DFT results

formula	space group	functional	result	experimental value
CsCl-type RhSi	-	r²SCAN	mass density 8.46 g cm⁻³; formation energy with respect to competing phases 339 meV/atom; cohesive energy 5.56 eV atom⁻¹; total density of states (TDOS) at E$_{F}$ 0.91 per eV per atom	density = 8.4 g/cm³ (B2, X-ray density)
AcS	Fm-3m	r²SCAN	total magnetic moment per atom 0.00 μB per atom	-